First-principles data

[r2SCAN+rVV10] Fe4Co [I4/mmm]: density = 8.23 g cm⁻³, energy above the convex hull of competing phases = -7 meV per atom, cohesive energy = 5.05 eV atom⁻¹, electronic DOS g(E_F) = 0.40 per eV per atom
[r2SCAN meta-GGA] Nb₁₂Sb₇Te₂₁ [R3m, no. 160]: density = 7.95 g cm⁻³, energy above the convex hull of competing phases = 24 meV per atom, cohesive energy = 4.02 eV atom⁻¹, electronic DOS g(E_F) = 0.16 per eV per atom